Simulation summary

When orthorhombic F₅LiV₂ (Imm2) is calculated with r2SCAN+U, the total spin moment per formula unit is 0.00 μB.
When Bi3Sb2I2F13 (Cc) is calculated with r2SCAN+D4, the magnetic moment is 0.00 μB/formula unit.
When TiGa2Sn2 (P2) is calculated with r2SCAN, the magnetic moment is 0.00 μB/formula unit.
When monoclinic AsBa₈Bi₃Se₂ (C2) is calculated with HSEsol, the net magnetic moment per formula unit is 0.00 μB.
We ran r2SCAN+rVV10 on rhombohedral PrTe₂Tl (R-3m) (remark: 4f moments left out) and found that its net moment is 0.00 μB/formula unit.
When orthorhombic AsLuOV (Pmma) is calculated with r2SCAN, the magnetic moment is 0.00 μB/formula unit.
When wadeite-type O₉Rb₂Si₃Ti is calculated with r2SCAN, the total magnetic moment is 0.00 μB per formula unit.
We ran vdW-DF2 on LiTbSe2 (R-3m) (remark: other calculations of this phase find no net moment) and found that its magnetic moment is 6.0 μB per formula unit.
When rhombohedral B₂O₂S (R3) is calculated with PBE, the total magnetic moment is 0.00 μB/formula unit.
We ran r2SCAN+rVV10 on orthorhombic Ag₃ScTe₅Zr (C222₁) and found that its magnetic moment is 0.00 μB per formula unit.
When ReGa3 (P63/m) is calculated with PBE, the net moment is 0.00 μB/formula unit.
When cubic AtBa₂Bi (Fd-3m) is calculated with r2SCAN+rVV10, the magnetic moment is 0.00 μB per formula unit.
We ran r2SCAN on monoclinic AgFeO₈Ti₃ (Cm) and found that its magnetic moment is 0.00 μB per formula unit.
We ran r2SCAN on trigonal HgNp₂O₉Rb₃ (P-3m1) and found that its net magnetic moment is 1.00 μB/formula unit.
When triclinic BaNbSe₅Zr (P-1) is calculated with r2SCAN (remark: the magnetic order is undecided), the total spin moment per formula unit is 0.10 μB.
When hexagonal ErFS (P6₃mc) is calculated with PBE (remark: 4f moments left out), the net moment per formula unit is 0.00 μB.